Computed values

When La2Hf3O9 in Pmc21 is calculated with r²SCAN, the conventional cell volume is 801.9 Å³ and the number of formula units Z is 4.

We ran r²SCAN on YAgAl in Imm2 and found that its conventional cell volume (12 atoms) is 258.1 Å³ and its volume per atom is 21.51 Å³.

We ran r²SCAN on Mg2Ta8VBe36C28 in P4/mmm and found that its conventional cell volume (Z = 1) is 600.8 Å³ and its volume per atom is 8.010 Å³.

We ran r2SCAN+U on Mn5Ti(PO4)6 in P1 and found that its conventional cell volume (Z = 1) is 438.1 Å³.